Formula  Symmetry  Case  Method  Remark  Result
MgCdZn2Te4  I-42m, no. 121  lithium dopant on a cadmium site  r²SCAN+rVV10 with HSE06 band edges  further charges may be stable  acceptor ionization energy (0/−1) 0.14 eV; charge-state transition level (0/−1) under the CBM 2.10 eV
CdZn4Se4S  Imm2, no. 44  indium dopant on a cadmium site  HSE  further charges may be stable  charge-state transition level (+1/0) referenced to the VBM 2.28 eV; donor ionization energy (+1/0) 0.02 eV
AgInS2  Pna21  interstitial H  HSE  -  charge-state transition level (+1/0) referenced to the VBM 1.58 eV; donor ionization energy (+1/0) 0.02 eV
MgHg2S3  Imm2, no. 44  sulfur antisite on the mercury site  r²SCAN+rVV10 with HSE06 band edges  further charges may be stable  charge-state transition level (+2/+1) referenced to the VBM 0.31 eV; charge-state transition level (+2/+1) under the CBM 1.23 eV; charge-state transition level (+1/0) referenced to the VBM 0.75 eV; donor ionization energy (+1/0) 0.79 eV